[r2SCAN] TaCuBa2S6 (P-3m1, trigonal): S 3p-band center vs. E_F (occupied states) = -2.59 eV
[r2SCAN] C8H7SbO2 (P21, monoclinic) (remark: doubtful): direction-averaged hole mass m_h (harmonic mean) = 4.236 m_e
[r2SCAN] Sc2SrSi3O10 (P21/m, monoclinic), 600 K: phononic part of the thermal conductivity for heat flow along the crystallographic a axis = 3.2 W/m·K, κ_ph ∥ b = 2.7 W/m·K, κ_lat (c axis) = 3.1 W/m·K
[r²SCAN with HSE06 band edges] film of crystalline Ru3Pd on Al2O3, with 7 interfacial O atoms per nm² (remark: a learned potential made the glass; doubtful): Φ_Bp = 2.404 eV